AgAl4 (I4/mmm) | vdW-DF3-opt1 | unit cell volume: 165.9 Å³ | number of formula units Z: 2
InB₄N₅ (Imm2, #44) | GGA-PBEsol | cell volume: 146.1 Å³ | number of atoms in the cell: 20
YNi₂CuGa₄ intermetallic (R-3m, #166) | r²SCAN | unit cell volume (hexagonal axes, Z = 3): 366.7 Å³ | volume per atom: 15.28 Å³
VAlFe₂ intermetallic (F222, #22) | r²SCAN (remark: doubtful) | cell volume (16 atoms): 201.2 Å³
platinum scandium molybdenum oxide (PtSc₇Mo₁₂O₄₈) (P1, #1) | r²SCAN | unit cell volume (68 atoms): 1225 Å³
chromium fluoride (CrF₂) (P2₁/c, #14) | r²SCAN+U | cell volume (Z = 2): 78.36 Å³ | volume per atom: 13.06 Å³
ScRu5Ga6 (Immm) | r²SCAN | unit cell volume (24 atoms): 339.1 Å³
KRbH₂I₄ (I422, #97) | GGA-PBEsol | conventional cell volume: 561.3 Å³ | number of atoms in the cell: 16 | volume per atom: 35.08 Å³